Calculations on Mg1 Mn3 O13 P3 [P2_1/m, No. 11] with r²SCAN+U yield an energy above the convex hull of 20 meV atom⁻¹ and a crystal density of 3.66 g/cm^3.
Calculations on Cs2U3RuO12 [R-3m] with DFT (r2SCAN) yield an energy above the convex hull of 16 meV atom⁻¹, a cohesive energy of 6.00 eV/atom, a crystal density of 6.53 g/cm^3 and a ΔEf with SOC of -2.813 eV/atom.